First-principles data

Task: estimate the r²SCAN result for RuAlBa2O6 [#225].
Answer: cell volume 492.4 Å³, number of atoms in the cell 40 and volume per atom 12.31 Å³

Task: estimate the r²SCAN result for CdGeO3 [#167].
Answer: cell volume (hexagonal axes, Z = 6) 311.4 Å³

Task: estimate the r²SCAN result for ZnCd2Se2S [#36].
Answer: cell volume 608.9 Å³ and number of formula units Z 4

Task: estimate the r²SCAN result for SnAl2Mn [#194].
Answer: cell volume (Z = 2) 130.1 Å³